First-principles data

Task: estimate the r2SCAN+U+rVV10 result for tetragonal CoK2Br5 (I4mm, No. 107).
Answer: potassium electric field gradient (Vzz) 0.25 ×10²¹ V/m², η of the EFG at K 0.17, magnitude of CQ(K) 0.358 MHz, highest nuclear quadrupole resonance frequency of potassium 0.180 MHz, cobalt electric field gradient (Vzz) -6.72 ×10²¹ V/m² and η of the EFG at Co 0.98

Task: estimate the r2SCAN+rVV10 result for orthorhombic CsHI (Immm, No. 71).
Answer: cesium electric field gradient (Vzz) 6.67 ×10²¹ V/m², η of the EFG at Cs 0.27, magnitude of CQ(Cs) 0.554 MHz, highest nuclear quadrupole resonance frequency of cesium 0.118 MHz, hydrogen electric field gradient (Vzz) 3.04 ×10²¹ V/m² and η of the EFG at H 0.02

Task: estimate the r²SCAN result for rhombohedral VB3 (R-3m, No. 166).
Answer: vanadium electric field gradient (Vzz) -2.05 ×10²¹ V/m², η of the EFG at V 0.00, magnitude of CQ(V) 2.57 MHz and highest nuclear quadrupole resonance frequency of vanadium 0.551 MHz

Task: estimate the r²SCAN result for hexagonal Zr5Si3B (P63/mcm, No. 193).
Answer: silicon electric field gradient (Vzz) 3.01 ×10²¹ V/m², η of the EFG at Si 0.98, boron electric field gradient (Vzz) 0.62 ×10²¹ V/m², η of the EFG at B 0.00, magnitude of CQ(B) 0.613 MHz and highest nuclear quadrupole resonance frequency of boron 0.307 MHz

Q: What does r²SCAN give for monoclinic Ir3Rh4Mn2 (C2/m, No. 12)?
A: The manganese electric field gradient (Vzz) is -0.54 ×10²¹ V/m², the magnitude of CQ(Mn) is 4.29 MHz and the highest nuclear quadrupole resonance frequency of manganese is 1.28 MHz.

Q: What does r²SCAN give for monoclinic Ga2ZnSe2S2 (C2, No. 5)?
A: The sulfur electric field gradient (Vzz) is -10.4 ×10²¹ V/m², the η of the EFG at S is 0.46, the magnitude of CQ(S) is 17.4 MHz and the highest nuclear quadrupole resonance frequency of sulfur is 9.01 MHz.

Task: estimate the r²SCAN result for orthorhombic InNi2Pr (Pmma, No. 51).
Answer: indium electric field gradient (Vzz) 5.71 ×10²¹ V/m², η of the EFG at In 0.08, magnitude of CQ(In) 107 MHz and highest nuclear quadrupole resonance frequency of indium 17.8 MHz

Q: What does r²SCAN give for orthorhombic Al5Ni2Ba (Immm, No. 71)?
A: The barium electric field gradient (Vzz) is 8.82 ×10²¹ V/m², the η of the EFG at Ba is 0.80, the magnitude of CQ(Ba) is 50.3 MHz, the highest nuclear quadrupole resonance frequency of barium is 27.7 MHz, the nickel electric field gradient (Vzz) is -1.23 ×10²¹ V/m² and the η of the EFG at Ni is 0.48.